DFT results

DFT (r2SCAN) run on Pb2VO2F5 [P-1] finished: single-crystal elastic constant C45 = -0.7 GPa, single-crystal elastic constant C46 = -6.1 GPa, single-crystal elastic constant C56 = -2.6 GPa